formula & space group & functional & result \\
\hline
Sn₄PbGeS₂Te₄ & #8 & r²SCAN & volume of the conventional unit cell (Z = 2) 727.0 Å³ \\
SrTh₃Bi₄ intermetallic & #65 & r2SCAN+rVV10 & unit cell volume (16 atoms) 555.2 Å³ \\
palladium zirconium chloride (PdZrCl₆) & #12 & HSE06+D3 & unit cell volume (16 atoms) 407.4 Å³ \\
NiPt3S4 & Fmmm & r²SCAN & unit-cell volume 573.9 Å³; number of formula units Z 4 \\
2H-vanadium disulfide & #194 & PBE+D3(BJ) & volume of the unit cell (6 atoms) 99.01 Å³; volume per atom 16.50 Å³ \\
VTaCN & P31m & GGA-PBEsol & cell volume V 125.7 Å³; number of formula units Z 3 \\
Sr4AgPtPd6Al8 & I-42m & GGA-PBEsol & unit cell volume (Z = 2) 794.0 Å³ \\
HfPd₆Al intermetallic & #38 & HSE & volume of the conventional unit cell 729.4 Å³; number of formula units Z 6 \\
aragonite calcium carbonate & - & PET-OMat-S (machine-learned potential) & unit cell volume (20 atoms) 234.6 Å³ \\
chromium nitride (Cr₃N₂) & #139 & r²SCAN & volume of the conventional unit cell (10 atoms) 99.50 Å³; volume per atom 9.950 Å³ \\
Pb₃GeSn₂ & #156 & GGA-PBEsol & volume of the unit cell 215.6 Å³; number of formula units Z 1; volume per atom 35.93 Å³ \\
Si₂C₃ & #119 & MEAM (force field) & unit cell volume (Z = 4) 181.4 Å³; volume per atom 9.068 Å³ \\